Compound; Symmetry; Theory; ρ0λ averaged over transport directions [10⁻¹⁶ Ω m²]; ρ0λ within the basal plane [10⁻¹⁶ Ω m²]; out-of-plane (c-axis) ρλ product [10⁻¹⁶ Ω m²]; ν_VRH; Longitudinal acoustic velocity (polycrystalline average) [km/s]; Isotropic aggregate VS [km/s]
LuLaPS; R3m; PBEsol; 16.88; 17.54; 15.71; 0.250; 4.843; 2.795